r²SCAN+rVV10 shifted to the HSE06 gap run on Tl5At2F3 (C2/m) finished: n∞ = 2.49, high-frequency dielectric constant = 6.20, real part of the complex refractive index at 589 nm = 2.75, static electronic birefringence = 0.123, optical birefringence at 589 nm = 0.170, E_onset (direct absorption, α = 1/μm) = 2.76 eV
r²SCAN+rVV10 run on CrW3S8 (P-6m2) finished: orbital-resolved DOS at EF for Cr 3d (eV⁻¹ per Cr atom) = 0.52, orbital-resolved DOS at EF for W 5d (eV⁻¹ per W atom) = 0.033, orbital-resolved DOS at EF for S 3p (eV⁻¹ per S atom) = 0.043